Simulation summary

LDA predicts that Y2ZrN3 in P-3m1 has a unit-cell volume (6 atoms) of 78.24 Å³.
r2SCAN gives TaCoGa8 in Pm-3m a volume of the conventional unit cell (Z = 1) of 186.1 Å³.
r2SCAN predicts that Ca2Ir2Al7Cd in P2/m has a volume of the unit cell of 232.5 Å³, a number of atoms in the cell of 12 and a volume per atom of 19.38 Å³.
LDA predicts that Ge5Si in P-62m has a unit cell volume (Z = 2) of 256.6 Å³ and a volume per atom of 21.38 Å³.